Simulation summary

Co₂NiSi₆ [#164] was studied in DFT-PBEsol, where its density of states within about 0.2 eV of the Fermi level equals 0.222 states/eV per atom.
Within DFT-r2SCAN, the (101) facet of Al₂SeO₆ [#58] (outermost layer O, subsurface AlO) is found to have a tensile surface stress averaged over directions of -0.7 N/m.
Within r2SCAN+rVV10, BiScS₂ [#1] is found to have a bulk over shear modulus of 2.57, a longitudinal sound speed of 3.66 km/s, a transverse sound speed of 1.85 km/s, a mean sound speed of 2.08 km/s, a Debye temperature of 211 K and a minimum lattice thermal conductivity of 0.48 W/(m K).
FeGaO₃ [#1] was studied in r2SCAN+U, where its electron mass (along a) equals 10 m_e.
Within DFT-r2SCAN, Ti₂NiPtSn₂ [#6] is found to have a bulk modulus of 143 GPa.
Within DFT-r2SCAN, ZrTiO₄ [#18] is found to have a powder d of 2.07 pm/V, a largest d with pump and harmonic polarised alike of 2.83 pm/V and a Miller ratio of 0.021 pm/V.
Within DFT-r2SCAN, MgCo₂In₅ [#84] is found to have a bulk modulus of 82 GPa.
MnNiPtIn [F-43m] was studied in DFT-r2SCAN, where its energy of formation equals -0.40 eV per atom.
Within rVV10, NbMo₂Se₂Te₄ [#156] (-3% isotropic strain within the (0001) plane) is found to have a density of states within about 0.2 eV of the Fermi level of 0.558 states/eV per atom, an energy relative to the unstrained cell of 20.98 meV/atom and a mean in-plane stress, positive in tension of -4.670 GPa.
Within DFT-HSE06, CdBeS₂ [#33] is found to have a calculated band gap of 3.60 eV.
SrW₂O₆ [#12] was studied in r2SCANh, where its calculated band gap equals 2.41 eV.
Within DFT-HSE06, Ga substituting for In in PdCu4In [F-43m] (1 in 4) is found to have a substitution energy of 0.43 eV.